Computed values

Compound	Space group	Functional	Result
SmGdV2O8	I-4m2	r2SCAN meta-GGA	hole mass (in the ab plane) 3.8 m_e; hole mass (along c) 7.7 m_e
SrSc$_{2}$S$_{4}$	Cmcm	r2SCAN meta-GGA	hole mass (along c) 0.69 m_e; hole mass (along a) 1.4 m_e; hole mass (along b) 1.5 m_e
ZnH4C4O4	C2/c	r2SCAN meta-GGA	hole mass (along a) 9.7 m_e; hole mass (along b) 14 m_e; hole mass (normal to the ab plane) 34 m_e
HfHCl$_{3}$	Ima2	r2SCAN+rVV10	hole mass (along c) 2.3 m_e; hole mass (along a) 3.3 m_e
TlAg$_{2}$TcCl$_{8}$	P$\bar{1}$	r2SCAN+rVV10	hole mass (at 5° from c) 0.26 m_e; hole mass (at 10° from [1−10]) 1.3 m_e
Sr$_{2}$MgN$_{2}$	Ibam	r2SCAN meta-GGA	hole mass (along b) 0.49 m_e; hole mass (along c) 0.71 m_e; hole mass (along a) 1.8 m_e
Sc$_{3}$CrO$_{6}$	R$\bar{3}$	r2SCAN+U	hole mass (in the ab plane) 4.8 m_e; hole mass (along c) 5.3 m_e
CsRbSiTe$_{2}$S	C2/m	r2SCAN+rVV10	hole mass (along b) 0.90 m_e; hole mass (at 9° from the normal to the ab plane) 2.1 m_e; hole mass (at 9° from a) 5.3 m_e
Sr$_{2}$CaP$_{2}$	Ibam	r2SCAN+rVV10	hole mass (along b) 0.41 m_e; hole mass (along c) 0.58 m_e; hole mass (along a) 4.6 m_e
Cs$_{2}$NaGdP$_{2}$	Ibam	r2SCAN+rVV10	hole mass (along c) 0.66 m_e; hole mass (along a) 1.1 m_e; hole mass (along b) 5.9 m_e
C15H15N3OS	P-1	r2SCAN+rVV10	hole mass (at 19° from a) 9.9 m_e; hole mass (at 8° from [1−1−1]) 24 m_e; hole mass (at 14° from [1−11]) 47 m_e
post-perovskite sodium zinc fluoride	-	r2SCAN meta-GGA	hole mass (along c) 1.1 m_e; hole mass (along a) 33 m_e; hole mass (along b) 44 m_e
CsHIF$_{7}$	P$\bar{1}$	r2SCAN meta-GGA	hole mass (at 9° from [101]) 19 m_e
cesium hexafluoroantimonate (CsSbF$_{6}$)	R$\bar{3}$m	r2SCAN meta-GGA	hole mass (in the ab plane) 5.1 m_e; hole mass (along c) 12 m_e
MnTaO$_{5}$	Pnma	r2SCAN+U	hole mass (along b) 2.4 m_e; hole mass (along a) 6.1 m_e; hole mass (along c) 12 m_e
bismuth sulfide bromide (BiSBr)	Pnma	r2SCAN+rVV10	hole mass (along b) 2.4 m_e; hole mass (along c) 2.8 m_e; hole mass (along a) 4.2 m_e